DFT results

| crystal | space group | method | result |
|---|---|---|---|
| orthorhombic PbZr<sub>3</sub>O<sub>8</sub> | Cmmm | SevenNet-0+D3(BJ) (machine-learned potential) | unit cell volume (24 atoms) 321.4 Å³; volume per atom 13.39 Å³ |
| triclinic PdAl<sub>2</sub>O<sub>4</sub> | P-1 | r2SCAN meta-GGA | unit cell volume 72.10 Å³; number of atoms in the cell 7 |